First-principles data

Compound  Symmetry  Theory  Result
PdLaCa2Ba  P4/mmm  DFT-r2SCAN  Pd 4d orbital occupancy per atom 9.4; occupied Pd 4d band center relative to the Fermi level -3.51 eV
KLi6RuO6  R-3m  DFT-r2SCAN  K 3p orbital occupancy per atom 5.9; potassium 3p band centre (filled states only, valence band top at zero) -13.09 eV; Ru 4d orbital occupancy per atom 5.5; ruthenium 4d band centre (filled states only, valence band top at zero) -3.80 eV; O 2p orbital occupancy per atom 5.2; oxygen 2p band centre (filled states only, valence band top at zero) -2.15 eV
pentlandite-type RuCo8S8  -  DFT-r2SCAN  Co 3d orbital occupancy per atom 7.9; occupied Co 3d band center relative to the Fermi level -2.04 eV; Ru 4d orbital occupancy per atom 7.1; occupied Ru 4d band center relative to the Fermi level -2.61 eV; S 3p orbital occupancy per atom 4.4; occupied S 3p band center relative to the Fermi level -5.45 eV
AgGa6Al12  R-3  DFT-r2SCAN  Ag 4d orbital occupancy per atom 9.7; occupied Ag 4d band center relative to the Fermi level -6.55 eV; Ga 4s orbital occupancy per atom 1.2; occupied Ga 4s band center relative to the Fermi level -5.71 eV; Ga 4p orbital occupancy per atom 2.0; occupied Ga 4p band center relative to the Fermi level -3.97 eV
Ag2Y5  C2/c  DFT-r2SCAN  Y 4d orbital occupancy per atom 2.1; occupied Y 4d band center relative to the Fermi level -1.06 eV; Ag 4d orbital occupancy per atom 9.7; occupied Ag 4d band center relative to the Fermi level -5.36 eV
Ni2ScGe  Cmcm  DFT-r2SCAN  Ge 4p orbital occupancy per atom 3.3; occupied Ge 4p band center relative to the Fermi level -3.87 eV
InRb5I6  C2/m  r²SCAN+rVV10  Rb 4p orbital occupancy per atom 6.0; rubidium 4p band centre (filled states only, valence band top at zero) -10.30 eV; In 5s orbital occupancy per atom 2.0; indium 5s band centre (filled states only, valence band top at zero) -2.45 eV; In 5p orbital occupancy per atom 0.9; I 5p orbital occupancy per atom 5.7
ZnRb4Sb2  R-3m  r²SCAN+rVV10  Sb 5p orbital occupancy per atom 4.7; antimony 5p band centre (filled states only, valence band top at zero) -0.73 eV
InZnMn4C2  P-6m2  DFT-r2SCAN  In 5p orbital occupancy per atom 2.4; occupied In 5p band center relative to the Fermi level -4.23 eV; C 2p orbital occupancy per atom 3.4; occupied C 2p band center relative to the Fermi level -5.29 eV
AuPt4La2Si3  P-4m2  DFT-r2SCAN  Au 5d orbital occupancy per atom 9.6; occupied Au 5d band center relative to the Fermi level -4.86 eV; Si 3p orbital occupancy per atom 2.8; occupied Si 3p band center relative to the Fermi level -3.87 eV
CaLi2Si  Pmmn  DFT-r2SCAN  Si 3p orbital occupancy per atom 4.4; occupied Si 3p band center relative to the Fermi level -1.28 eV
C12H13ClN2O4  P21  r²SCAN+rVV10  N 2p orbital occupancy per atom 3.8; nitrogen 2p band centre (filled states only, valence band top at zero) -6.21 eV; Cl 3p orbital occupancy per atom 5.1; chlorine 3p band centre (filled states only, valence band top at zero) -3.57 eV